At the r2SCAN+U+rVV10 level, KCaCrBr6 (P-31c) shows a principal EFG component Vzz at the Br site of 24.6 ×10²¹ V/m², an electric field gradient asymmetry η at the bromine nucleus of 0.42, a magnitude of CQ(Br) of 184 MHz and a highest NQR transition frequency for Br of 94.6 MHz.